crystal & symmetry & method & result \\
\hline
AgCu2Sn & P21/m & SevenNet-0 (machine-learned potential) & conventional cell volume 129.0 Å³; number of formula units Z 2 \\
VN$_{2}$S$_{6}$ & R3 & r2SCAN+D3(BJ) & conventional cell volume (hexagonal axes, Z = 3) 464.7 Å³ \\